{"compound": "NiRhO4", "space_group": "Cmmm", "method": "r2SCAN+U", "unit cell volume [Å³]": 118.4, "number of atoms in the cell": 12, "volume per atom [Å³]": 9.870}
{"compound": "hexagonal BN", "method": "DFT-LDA", "unit cell volume (4 atoms) [Å³]": 35.13}
{"compound": "IrPtAg2", "space_group": "P4/mmm", "method": "RPBE", "unit-cell volume (4 atoms) [Å³]": 67.01, "volume per atom [Å³]": 16.75}
{"compound": "wurtzite-derived Zn3MoN4", "method": "r2SCAN+D4", "volume of the conventional unit cell [Å³]": 192.2, "number of formula units Z": 2}
{"compound": "LiScAlBiO6", "space_group": "R3", "method": "r2SCAN+D3(BJ)", "cell volume V (hexagonal axes, 30 atoms) [Å³]": 325.0, "volume per atom [Å³]": 10.83}
{"compound": "K4NpO2(SO4)2Cl", "space_group": "P2/c", "method": "r2SCAN+U", "unit cell volume (Z = 2) [Å³]": 637.6}
{"compound": "IrCoRhAl4", "space_group": "Amm2", "method": "r2SCAN meta-GGA", "unit cell volume [Å³]": 197.4, "number of atoms in the cell": 14, "volume per atom [Å³]": 14.10}
{"compound": "Zr9C4O2", "space_group": "P-3c1", "method": "r2SCAN meta-GGA", "cell volume [Å³]": 452.4, "number of atoms in the cell": 30}
{"compound": "CSi3", "space_group": "Cm", "method": "r2SCAN meta-GGA", "cell volume (Z = 4) [Å³]": 232.5, "volume per atom [Å³]": 14.53}
{"compound": "EuPdCd", "space_group": "Pnma", "method": "DFT (PBE)", "volume of the conventional unit cell [Å³]": 286.3, "number of atoms in the cell": 12}
{"compound": "SnZn3", "space_group": "Pm-3m", "method": "r2SCAN meta-GGA", "volume of the conventional unit cell (4 atoms) [Å³]": 70.55, "volume per atom [Å³]": 17.64}
{"compound": "ordered Cd0.5Zn0.5Te", "space_group": "Cm", "method": "HSE06 hybrid DFT", "unit cell volume [Å³]": 512.5, "number of atoms in the cell": 16}
{"compound": "L12 ZrIr3", "space_group": "Pm-3m", "method": "OFR2", "unit cell volume [Å³]": 61.29, "number of formula units Z": 1}
{"compound": "Nb3Se2", "space_group": "I4/mmm", "method": "r2SCAN+rVV10", "unit cell volume [Å³]": 195.6, "number of atoms in the cell": 10, "volume per atom [Å³]": 19.56}
{"compound": "Ca2PdO3", "space_group": "Immm", "method": "r2SCAN meta-GGA", "conventional cell volume [Å³]": 157.4, "number of formula units Z": 2}
{"compound": "H3B7O6S3", "space_group": "R3", "method": "DFT (PBE)", "unit cell volume (hexagonal axes) [Å³]": 1803, "number of atoms in the cell": 57}
{"compound": "RbK4AgAs2", "space_group": "R-3m", "method": "MACE-MPA-0 (machine-learned potential)", "volume of the conventional unit cell (hexagonal axes, Z = 3) [Å³]": 807.0}
{"compound": "ordered Mg0.5Zn0.5O", "space_group": "I41/amd", "method": "SevenNet-0 (machine-learned potential)", "volume of the unit cell (16 atoms) [Å³]": 158.4}
{"compound": "L10 VIr", "method": "HSE06 hybrid DFT", "unit cell volume (2 atoms) [Å³]": 26.88}
{"compound": "K2SnS3", "space_group": "P-1", "method": "DFT (PBEsol)", "volume of the conventional unit cell (Z = 2) [Å³]": 353.3}
{"compound": "BaPb2", "space_group": "Pnma", "method": "PET-MAD-S 1.6 (machine-learned potential)", "unit-cell volume (24 atoms) [Å³]": 922.4}
{"compound": "Ca3Ga4Al2", "space_group": "C2/m", "method": "MS-PBEl", "volume of the unit cell [Å³]": 411.4, "number of atoms in the cell": 18}
{"compound": "BaRhBiSb", "space_group": "Cmcm", "method": "r2SCAN+rVV10", "unit cell volume (16 atoms) [Å³]": 450.9}
{"compound": "NaCNS", "space_group": "Pbcm", "method": "DFT-LDA", "unit cell volume [Å³]": 255.7, "number of formula units Z": 4, "volume per atom [Å³]": 15.98}
{"compound": "Fe3NiRh6", "space_group": "P21/m", "method": "r2SCAN meta-GGA", "unit cell volume [Å³]": 263.6, "number of atoms in the cell": 20}
{"compound": "LuFeAl2", "space_group": "Cmcm", "method": "r2SCAN meta-GGA", "unit-cell volume (Z = 4) [Å³]": 279.0}
{"compound": "O1-CoO2", "method": "r2SCAN meta-GGA", "cell volume (Z = 1) [Å³]": 30.66}
{"compound": "Rb2Hg7S8", "space_group": "P-3m1", "method": "r2SCAN+rVV10", "volume of the unit cell (34 atoms) [Å³]": 890.1, "volume per atom [Å³]": 26.18}
{"compound": "CaBi2O6", "space_group": "P-31m", "method": "WC", "conventional cell volume [Å³]": 135.1, "number of formula units Z": 1, "volume per atom [Å³]": 15.02}
{"compound": "Nb4V2Mo3", "space_group": "P-3m1", "method": "r2SCAN+SOC", "unit cell volume (9 atoms) [Å³]": 144.9}
{"compound": "ScPtNiGa", "space_group": "P63mc", "method": "PET-OMat-S (machine-learned potential)", "volume of the conventional unit cell [Å³]": 128.7, "number of formula units Z": 2, "volume per atom [Å³]": 16.09}
{"compound": "T2-MgAl2C2", "method": "PET-MAD-S 1.6+D3(BJ) (machine-learned potential)", "unit cell volume (5 atoms) [Å³]": 56.36, "volume per atom [Å³]": 11.27}